Crystal; Space group; Case; Method; Mean atomic volume [Å³ per atom]
ThCu3; P63/mmc; -; r2SCAN; 17.9
Ti6TeSe3; Amm2; -; r²SCAN+rVV10; 19.6
MgZnO2; P63mc; at 6 GPa; PET-MAD-S 1.6 (machine-learned potential); 11.3
DyRuGa3; Pm-3m; -; r2SCAN; 17.3
SnSiGe2; Pmm2; -; PBEsol; 24.8
SrCu2O2; I41/amd; -; r²SCAN+U; 14.5
Ba3Be2[B4O9(OH)](BO3); Cm; -; r2SCAN; 12.2
CaEuAl3O7; P21; -; r2SCAN; 12.7
CdZnSSe; R3m; -; PBEsol; 23.4
Sr2PtZn2; C2/m; -; r2SCAN; 25.9
NiPd3Al4; P4/mmm; -; r2SCAN; 13.6
Cd3HgZn2Te6; P3m1; at 1.5 GPa; Stillinger-Weber (force field); 31.0
disodium dimolybdate; C2/m; -; HSE06; 16.4
CoNi5Si3; I-4m2; -; HSE12s; 11.8
SrCaMgP2; Cmc21; -; r²SCAN+rVV10; 24.6
Hf2Ni2Sn; P42/mnm; -; r2SCAN; 16.6
BeAl2Te3Se; P1; uniaxial [100] strain of -1.5%; LDA; 25.9
Mg2NiCuZn2; C2/m; -; HSE06; 15.0
Sc2IBr2; C2/m; -; r²SCAN+rVV10; 30.0
Re7CN2; P-6m2; -; r2SCAN; 12.3
In7AlN8; Cm; at 8 GPa; PBEsol; 14.1
Ba2Ag12Al5; R-3m; -; r2SCAN; 19.9
Cr2AlC MAX phase; P63/mmc; -; r²SCAN+rVV10; 11.2
NiRuSe4; P21/c; -; r2SCAN; 18.0
krypton; P63/mmc; at 1 GPa; rVV10; 37.5
BaLiAgGa; P21/m; superlattice with 2/2 periodicity; r2SCAN; 26.5
BaLaPd2As2; P-3m1; -; LDA; 23.0
Ag10PtAu; Fmmm; biaxially strained by +1.5% in the (100) plane; MACE-MPA-0 (machine-learned potential); 18.0
Cu2IrO5; P-1; -; r2SCAN; 10.5
Ag2RhSiSe5; C2/m; -; HSE06+D3; 21.9
MgV2O5; Cmcm; -; Hartree-Fock; 12.7
As2Te2Se; R-3m; -; r²SCAN+rVV10; 26.7